Simulation summary

Ba₂GeSe₃ [P3₁]; r2SCAN; net magnetic moment 0.00 μB per formula unit
LiMgPdSn [F-43m]; PBE; net magnetic moment 0.00 μB per formula unit
Mg3Si2O5(OH)4 [P31m]; r2SCAN+rVV10; net magnetic moment 0.00 μB per formula unit
lithium chromium sulfide (LiCrS₂) [P3̄m1]; r2SCAN (remark: not the ground state); net magnetic moment 3.00 μB per formula unit
lithium bisulfate [P2₁/c]; r2SCAN+rVV10; net magnetic moment 0.00 μB per formula unit
CeAg3Bi2 [P-3m1]; rMS-RPBEl (remark: another spin order may be lower); net magnetic moment 1.00 μB per formula unit
manganese vanadium phosphide (MnVP₂) [P3̄m1]; PBEsol (remark: other calculations of this phase find no net moment); net magnetic moment 1.19 μB per formula unit
NiAs-type CrTe [P63/mmc]; r2SCAN (remark: not the ground state); net magnetic moment 0.00 μB per formula unit
yttrium ruthenium chloride (Y₂RuCl₂) [R3̄m]; r2SCAN+rVV10 (remark: the magnetic order is undecided); net magnetic moment 0.46 μB per formula unit
cubic perovskite barium ruthenium trioxide [Pm3̄m]; PBEsol; net magnetic moment 1.13 μB per formula unit
iron dibromide [C2/m]; optB86b-vdW (remark: not the ground state); net magnetic moment 0.00 μB per formula unit
rubidium titanium chloride (Rb₃TiCl₆) [C2/c]; r2SCAN+U+rVV10; net magnetic moment 1.0 μB per formula unit
iron tantalum silicide (Fe₂TaSi) [Fm3̄m]; PBE; net magnetic moment 0.00 μB per formula unit
tantalum copper germanide (TaCuGe₂) [P4/nmm]; r2SCAN; net magnetic moment 0.00 μB per formula unit
SrCu(TeO3)2 [C2/c]; r2SCAN+U; net magnetic moment 0.00 μB per formula unit
InNiGaF6 [P312]; rMS-RPBEl; net magnetic moment 2.00 μB per formula unit
Sr2FeNiO6 [P4/mmm]; PBE (remark: doubtful); net magnetic moment 3.84 μB per formula unit
barium vanadium oxide (BaV₆O₁₁) [P6₃/mmc]; vdW-DF-cx; net magnetic moment 1.23 μB per formula unit
aluminum titanium oxide (AlTiO₃) [R3̄]; r2SCAN; net magnetic moment 0.00 μB per formula unit
cubic potassium germanium fluoride; HSE06; net magnetic moment 0.00 μB per formula unit
hafnium chromium boride (HfCrB₄) [P6/mmm]; r2SCAN; net magnetic moment 2.10 μB per formula unit
potassium silver indium sulfide (KAgIn₂S₄) [I4̄2m]; r2SCAN+rVV10; net magnetic moment 0.00 μB per formula unit
zinc rhodium oxide (ZnRh₂O₅) [P6₃/mmc]; r2SCAN (remark: the magnetic order is undecided); net magnetic moment 0.50 μB per formula unit
Sr3Mn2O8 [R-3m]; LDA+U (remark: other calculations of this phase find no net moment); net magnetic moment 4.00 μB per formula unit